Simulation summary

BaBiO2I [I4mm] by r2SCAN meta-GGA => lowest zone-center optical phonon frequency (negative if imaginary) 52.70 cm⁻¹, mean electronic dielectric constant ε∞ 5.096, mean long-wavelength refractive index 2.257, double refraction (ne − no) -0.235
Gd2MoO6 [C2/c], at 300 K by r2SCAN meta-GGA => lattice thermal conductivity along the a axis 2.4 W m⁻¹ K⁻¹, lattice contribution to the b-axis thermal conductivity 2.3 W m⁻¹ K⁻¹, κL,c 3.1 W m⁻¹ K⁻¹
Cd4SeS3 [R3m] by HSE06 + SOC => intrinsic Seebeck coefficient along the a axis at 900 K -535 μV K⁻¹, Seebeck coefficient along c at zero doping and T = 900 K -983 μV K⁻¹
NiZn7 [Fm-3m] by r2SCAN meta-GGA => V/N 13 Å³/atom
indium beta-alumina (InAl11O17) by r2SCAN, at 300 K with vibrations => V(300 K) from r2SCAN with phonon contributions 10.81 Å³/atom
YCF7 [P21] by r2SCAN+rVV10 => calculated density 3.30 g cm⁻³, decomposition energy (negative if stable) 48 meV per atom, E_coh per atom 5.13 eV/atom
Cs2PuBr5Cl [I4mm] by r2SCAN+rVV10 shifted to the HSE06 gap => zero-frequency electronic refractive index 1.87, ε∞ 3.50, real part of the complex refractive index at 589 nm 1.96, zero-frequency electronic birefringence Δn(0) 0.021, birefringence Δn at 589 nm 0.030, photon energy hν at the 1 per micron onset of direct absorption 2.53 eV
Cs2Mg2PBi [P4mm] by DFT-LDA => ΔEf -0.7 eV/atom
ordered Zr0.5Hf0.5SeTe [P2/m] by DFT-LDA => near-Fermi-level density of states (DOS, window half-width ≈ 0.2 eV) 0.169 states/eV per atom
TiAuZnGa [Pmmm] by r2SCAN meta-GGA => G 59.7 GPa, modulus of elasticity 156 GPa, transverse contraction ratio 0.30, calculated density 10.1 g cm⁻³, incompressibility K 132 GPa, universal anisotropy factor AU 0.24
CrRuO4 [Cmmm] by r2SCAN meta-GGA => mean local plus induced spin moment per Cr atom 2.24 μ_B, mean local plus induced spin moment per Ru atom 2.09 μ_B
Al3B [Cmcm] by r2SCAN meta-GGA => calculated density 2.81 g cm⁻³, decomposition energy (negative if stable) 158 meV per atom, E_coh per atom 4.11 eV/atom, D(EF) 0.34 per eV per atom
4H-silicon carbide, complex of a B-on-Si substitution and interstitial F by r2SCAN meta-GGA (remark: B_Si–F_i can rearrange into a lower defect) => binding energy Eb (> 0 is attractive) for B_Si^1- + F_i^1+ → (B_Si-F_i)^0 1.93 eV, binding energy Eb (> 0 is attractive) for B_Si^1- + F_i^1- → (B_Si-F_i)^2- -0.57 eV
CaNi4Zn [P-6m2] by r2SCAN meta-GGA => bare plasma frequency ωpl 3.34 eV, Fermi velocity vF (rms) 2.37 ×10⁵ m/s, product of resistivity and mean free path 14.0 ×10⁻¹⁶ Ω m², plasma frequency along the direction where it is lowest 3.04 eV, highest plasma frequency ωp in any direction 3.88 eV, ρ0λ along the best axis 10.5 ×10⁻¹⁶ Ω m²
Imma Zn2SnO4(101) [spinel (111)] on Pmc21 InGaN2(100) [wurtzite (11-20)] by r2SCAN+rVV10 with HSE06 band edges => barrier height for holes going from Zn2SnO4 to InGaN2 -1.50 eV, barrier height for electrons going from InGaN2 to Zn2SnO4 -0.28 eV
CoNi2Ga [P4/mmm], at the lattice parameters of PtNi2Ga by HSEsol => magnetic moment per atom 0.7 μ_B/atom